First-principles data

Y₂Au₂Bi (100) in P4/mbm, d_slab = 11.8 Å | DFT-HSE06 (remark: doubtful) | DOS near EF (about ±0.2 eV): 0.548 states/eV per atom
Na₃Cu(CO₃)(PO₄) in P2₁/m | r2SCAN+U | E_above_hull: 0.0 meV/atom | density ρ: 3.21 g/cm³
Mg2RhPt in Fm-3m | DFT-r2SCAN | ε1 at 633 nm: -11 | optical dielectric constant (imaginary part, 633 nm): 18
CoIn₈ in P4/nbm | DFT-r2SCAN | density ρ: 7.24 g/cm³ | cohesive energy (E_coh): 2.60 eV atom⁻¹ | density of states at the Fermi level: 0.49 per eV per atom
dolomite-type BaSn(BO₃)₂, hole carriers | HSE06 with spin–orbit coupling (remark: The holes are so heavy that they may hop rather than move in bands, which the calculation assumes) | thermoelectric power (TEP) at 600 K with doping of 1e+18 per cubic centimetre: 842 uV/K | thermoelectric power (TEP) at 600 K with doping of 1e+19 per cubic centimetre: 644 uV/K | thermoelectric power (TEP) at 600 K with doping of 1e+20 per cubic centimetre: 445 uV/K | thermoelectric power (TEP) at 600 K with doping of 1e+21 per cubic centimetre: 245 uV/K
LaMnGeO₅ in P1̄ | r2SCAN+U and HSE06 | highest polar longitudinal optical phonon frequency: 815 cm⁻¹
Ba₂RhN₂ in I4/mmm | DFT-r2SCAN | electric field gradient Vzz at Ba: 7.56 ×10²¹ V/m² | electric field gradient asymmetry η at the barium nucleus: 0.02 | Ba NQCC (absolute value): 43.2 MHz | highest ν_NQR(Ba): 21.6 MHz | electric field gradient Vzz at Rh: -20.0 ×10²¹ V/m² | electric field gradient asymmetry η at the rhodium nucleus: 0.24
CaIr₂Ga₂ in P4/nmm | DFT-r2SCAN | electric field gradient Vzz at Ca: 0.09 ×10²¹ V/m² | electric field gradient asymmetry η at the calcium nucleus: 0.00 | Ca NQCC (absolute value): 0.087 MHz | highest ν_NQR(Ca): 0.019 MHz
Hf₂Ti₂N₃ in C2/m | DFT-r2SCAN | average Bader volume per Hf atom: 13.3 Å3 | average Bader volume per Ti atom: 11.1 Å3 | average Bader volume per N atom: 11.7 Å3
Ba₂Sr₇ in P3̄1m | DFT-r2SCAN | logarithmic volume derivative of the magnetic moment: 1.56 | incompressibility K: 10.6 GPa
P63mc BeO(10-10) on Cmce P(010) | r2SCAN+rVV10 | W_sep: 0.429 J/m2 | smallest cross-interface atomic separation: 2.98 Å | interfacial dipole: -0.304 eV
magnesium orthogermanate in Fddd | DFT-r2SCAN | average Bader volume per Mg atom: 5.1 Å3 | average Bader volume per Ge atom: 7.6 Å3 | average Bader volume per O atom: 15.0 Å3